Calculated properties

crystal, symmetry, system, method, result, observed
Sr2Pt2Cd, Immm, -, "r2SCAN+rVV10, harmonic, at constant volume", harmonic heat capacity at 298 K by r2SCAN 122.0 J/(mol K), -
Fe6GaAl, Cmmm, -, r2SCAN, energy above hull 7 meV/atom; cohesive energy 4.45 eV/atom; states at Fermi level 0.40 per eV per atom; unenhanced Sommerfeld coefficient 7.52 mJ/(mol K²); density 7.42 g/cm³, -
Al₂CuNTi₃, Fd3̄m, -, r2SCAN, energy above hull 0.0 meV/atom; cohesive energy 5.20 eV/atom; states at Fermi level 0.65 per eV per atom; unenhanced Sommerfeld coefficient 10.64 mJ/(mol K²); density 4.92 g/cm³, -
Ni5Pt2Sb, Fmmm, -, r2SCAN, energy above hull 79 meV/atom; cohesive energy 4.73 eV/atom; states at Fermi level 1.16 per eV per atom; unenhanced Sommerfeld coefficient 21.84 mJ/(mol K²); density 12.95 g/cm³; formation energy with spin-orbit coupling -0.081 eV/atom, -
Ir₆MnRu₅, Cmmm, -, r2SCAN, energy above hull 39 meV/atom; cohesive energy 6.54 eV/atom; states at Fermi level 0.88 per eV per atom; unenhanced Sommerfeld coefficient 24.8 mJ/(mol K²); density 17.1 g/cm³; formation energy with spin-orbit coupling -0.088 eV/atom, -
HfNa₃Pu₂Se₆, C2/m, -, r2SCAN+rVV10, energy above hull 13 meV/atom; cohesive energy 4.47 eV/atom; states at Fermi level 0.52 per eV per atom; unenhanced Sommerfeld coefficient 14.9 mJ/(mol K²); density 6.68 g/cm³; formation energy with spin-orbit coupling -1.640 eV/atom, -
Sr3Ag7Zn2, R-3m, -, r2SCAN, energy above hull 44 meV/atom; cohesive energy 2.58 eV/atom; states at Fermi level 0.54 per eV per atom; unenhanced Sommerfeld coefficient 15.2 mJ/(mol K²); density 7.19 g/cm³, -
AlIrMnPd, I4̄m2, -, r2SCAN, energy above hull 44 meV/atom; cohesive energy 5.26 eV/atom; states at Fermi level 0.14 per eV per atom; unenhanced Sommerfeld coefficient 1.28 mJ/(mol K²); density 11.24 g/cm³; formation energy with spin-orbit coupling -0.733 eV/atom, -
Ni5PdZn6, Cmmm, -, r2SCAN, energy above hull 17 meV/atom; cohesive energy 3.31 eV/atom; states at Fermi level 0.26 per eV per atom; unenhanced Sommerfeld coefficient 7.3 mJ/(mol K²); density 9.14 g/cm³, -
C₁₀H₂₀CaN₂O₈S₂, P1̄, -, r2SCAN+rVV10, vibrational entropy (50 K) 52 J/(mol K); vibrational entropy (100 K) 150 J/(mol K); vibrational entropy (200 K) 322 J/(mol K); vibrational entropy (298 K) 469 J/(mol K); vibrational entropy (600 K) 843 J/(mol K); vibrational entropy (1000 K) 1221 J/(mol K), -
3R-MoTe₂, -, -, r2SCAN+rVV10, vibrational entropy (50 K) 12.6 J/(mol K); vibrational entropy (100 K) 37.8 J/(mol K); vibrational entropy (200 K) 78.6 J/(mol K); vibrational entropy (298 K) 105.9 J/(mol K); vibrational entropy (600 K) 156.6 J/(mol K); vibrational entropy (1000 K) 194.7 J/(mol K), MoTe2 (P63/mmc): standard entropy 115.27 J/(mol K)
NiPt2Si4, R-3m, -, r2SCAN, energy above hull 74 meV/atom; cohesive energy 5.43 eV/atom; states at Fermi level 0.31 per eV per atom; unenhanced Sommerfeld coefficient 5.18 mJ/(mol K²); density 8.93 g/cm³; formation energy with spin-orbit coupling -0.465 eV/atom, -
CoGeTa, P4₂/mmc, -, PBEsol+DMFT, electronic heat capacity coefficient γ 4.674 mJ/(mol K²), -
Al₃GeV₁₂, Pmmm, -, r2SCAN, energy above hull 78 meV/atom; cohesive energy 4.65 eV/atom; states at Fermi level 1.06 per eV per atom; unenhanced Sommerfeld coefficient 40.0 mJ/(mol K²); density 5.75 g/cm³, -
ordered HfZr₀.₅Ti₀.₅Si, Fmm2, -, PBEsol+DMFT, electronic heat capacity coefficient γ 4.089 mJ/(mol K²), -
beta-C₂CuRb, -, -, r2SCAN, isochoric heat capacity (50 K) 34.0 J/(mol K); isochoric heat capacity (100 K) 51.2 J/(mol K); isochoric heat capacity (200 K) 70.4 J/(mol K); isochoric heat capacity (298 K) 79.6 J/(mol K); isochoric heat capacity (600 K) 89.6 J/(mol K); isochoric heat capacity (1000 K) 94.4 J/(mol K), -
TiW2AlC2, P63/mmc, -1.5% biaxial strain in the (0001) plane, PBEsol+DMFT, electronic heat capacity coefficient γ 6.348 mJ/(mol K²), -
Co₆Cu(001) surface, C2/m, 7.3 Å film, PBEsol+DMFT, electronic heat capacity coefficient γ 177.80 mJ/(mol K²), -
H₄OV₂, C2/m, -, PBEsol+DMFT, electronic heat capacity coefficient γ 14.826 mJ/(mol K²), -
CoIr₃, Pm3̄m, -, r2SCAN, energy above hull 42 meV/atom; cohesive energy 6.48 eV/atom; states at Fermi level 0.90 per eV per atom; unenhanced Sommerfeld coefficient 8.52 mJ/(mol K²); density 19.49 g/cm³; formation energy with spin-orbit coupling 0.032 eV/atom, -
MoScSi, Pnma, -, "r2SCAN, harmonic", ratio of the lowest phonon gap's upper edge to its lower (1 if there is no gap) by r2SCAN 1.17; zero-point energy by r2SCAN 45.9 meV per atom; vibrational entropy at 298 K by r2SCAN 71.4 J/(mol K), -
TiFe2Ir, F-43m, -, r2SCAN, energy above hull 51 meV/atom; cohesive energy 5.71 eV/atom; states at Fermi level 0.34 per eV per atom; unenhanced Sommerfeld coefficient 3.24 mJ/(mol K²); density 10.91 g/cm³; formation energy with spin-orbit coupling -0.427 eV/atom, -
Co₄Ge₅, Pnma, -, r2SCAN+DMFT at 600 K with a fixed double counting, "magnetic ions' share of the states at the poorer edge of the gap by DMFT, taken as 0 if there is no gap or a wide band sets it 0.00 %; electronic heat capacity coefficient by DMFT 17.1 mJ/(mol K²)", -
CrF₆In, R3̄, -, r2SCAN+U, vibrational entropy (50 K) 12.8 J/(mol K); vibrational entropy (100 K) 48.8 J/(mol K); vibrational entropy (200 K) 122.4 J/(mol K); vibrational entropy (298 K) 182.4 J/(mol K); vibrational entropy (600 K) 307.2 J/(mol K); vibrational entropy (1000 K) 405.6 J/(mol K), -
Fe₂Zn, I4/mmm, -, r2SCAN, energy above hull 61 meV/atom; cohesive energy 3.55 eV/atom; states at Fermi level 0.60 per eV per atom; unenhanced Sommerfeld coefficient 4.23 mJ/(mol K²); density 7.93 g/cm³, -
Y2ZnAs2Se, R3m, -, "PET-MAD, harmonic, on a structure that the potential relaxed and DFT didn't", ratio of the lowest phonon gap's upper edge to its lower (1 if there is no gap) by a learned potential 1; zero-point energy by a learned potential 26.7 meV per atom; vibrational entropy at 298 K by a learned potential 218.4 J/(mol K), -
Ti2NiRu, P4/mmm, -, r2SCAN, energy above hull 40 meV/atom; cohesive energy 5.66 eV/atom; states at Fermi level 0.50 per eV per atom; unenhanced Sommerfeld coefficient 4.76 mJ/(mol K²); density 7.61 g/cm³, -
Heusler InLuPd₂, -, -, r2SCAN, vibrational entropy (50 K) 30.0 J/(mol K); vibrational entropy (100 K) 78.0 J/(mol K); vibrational entropy (200 K) 140.4 J/(mol K); vibrational entropy (298 K) 179.2 J/(mol K); vibrational entropy (600 K) 248.0 J/(mol K); vibrational entropy (1000 K) 298.8 J/(mol K), -
Ba8RhIn2, C2/m, -, r2SCAN, energy above hull 57 meV/atom; cohesive energy 2.69 eV/atom; states at Fermi level 0.69 per eV per atom; unenhanced Sommerfeld coefficient 17.9 mJ/(mol K²); density 5.02 g/cm³, -
CaGaOSc₂, P4/mmm, -, r2SCAN, energy above hull 80 meV/atom; cohesive energy 4.70 eV/atom; states at Fermi level 0.45 per eV per atom; unenhanced Sommerfeld coefficient 5.25 mJ/(mol K²); density 4.02 g/cm³, -
InAs, P42/mnm, -, PET-OMAD-S (machine-learned potential), lowest optical phonon at the zone centre (negative if imaginary) 15.97 cm⁻¹; mean linear thermal expansion coefficient at 300 K 4.474 10⁻⁶/K; mean Grüneisen parameter at 300 K 0.492; heat capacity at constant pressure at 300 K 47.78 J/(mol K); entropy at 298.15 K 80.20 J/(mol K), "InAs (F-43m): linear thermal expansion coefficient 5.3 10⁻⁶/K (298 K), Grüneisen parameter 0.54 (298 K), heat capacity 48.4 J/(mol K) (298 K), standard entropy 75.7 J/(mol K) (single crystal, 298 K)"
Al₂Au₃Ba, Cmcm, -, r2SCAN, energy above hull 0.0 meV/atom; cohesive energy 3.97 eV/atom; states at Fermi level 0.46 per eV per atom; unenhanced Sommerfeld coefficient 6.54 mJ/(mol K²); density 9.96 g/cm³; formation energy with spin-orbit coupling -0.744 eV/atom, -